DFT results

We ran PET-OMat-S+D3(BJ) (machine-learned potential) on rhombohedral B2AsSb in R3m, no. 160 and found that its unit cell volume (hexagonal axes) is 189.0 Å³ and its number of formula units Z is 3.

We ran GGA-PBEsol on hexagonal BaCdSn in P63mc, no. 186 and found that its unit cell volume (6 atoms) is 186.0 Å³.

We ran r2SCAN+rVV10 on AgAlTe2 in I-42d and found that its unit cell volume is 483.7 Å³, its number of formula units Z is 4 and its volume per atom is 30.23 Å³.

When monoclinic SnGeSe4 in C2/m, no. 12 is calculated with PET-OMAD-S+D3(BJ) (machine-learned potential) (remark: doubtful: it relaxed to a cell whose proportions differ from the given one's by over 8%), the unit cell volume is 262.2 Å³ and the number of formula units Z is 2.

We ran PET-OMat-S (machine-learned potential) on monoclinic CoCu2 in C2/m, no. 12 and found that its unit cell volume (Z = 4) is 138.8 Å³.

We ran HSEsol on tetragonal CsNaTe in P4/nmm, no. 129 and found that its unit cell volume (6 atoms) is 234.4 Å³.

We ran r2SCAN+U+rVV10 on monoclinic Tl2NiCl8 in C2/m, no. 12 and found that its unit cell volume is 561.9 Å³ and its number of atoms in the cell is 22.

When MnAlF5 in C2/c is calculated with r2SCAN+U, the unit cell volume (28 atoms) is 336.0 Å³ and the volume per atom is 12.00 Å³.

When YLuN2 in P4/mmm is calculated with LDA, the unit cell volume is 53.16 Å³ and the number of atoms in the cell is 4.

We ran HSE06 on tetragonal CdBe4Te5 in I-4, no. 82 and found that its unit cell volume (Z = 2) is 489.4 Å³ and its volume per atom is 24.47 Å³.

We ran GGA-PBEsol on orthorhombic Pb2BiVO6 in Amm2, no. 38 and found that its unit cell volume is 334.2 Å³ and its number of formula units Z is 2.

We ran GGA-PBE on orthorhombic Fe4O5 in Cmcm, no. 63 and found that its unit cell volume (Z = 4) is 356.8 Å³ and its volume per atom is 9.910 Å³.

We ran GGA-PBEsol on Rh4CuAl5 in P-6m2 and found that its unit cell volume (10 atoms) is 137.9 Å³.

We ran PBE+U on trigonal FeHg2F6 in P-3m1, no. 164 and found that its unit cell volume (Z = 3) is 449.0 Å³.

We ran r²SCAN on Sr2InAlO5 in I4/mmm and found that its unit cell volume (36 atoms) is 534.2 Å³ and its volume per atom is 14.84 Å³.

When CsCdInTe3 in C2/c is calculated with optB88-vdW, the unit cell volume is 3937 Å³ and the number of formula units Z is 16.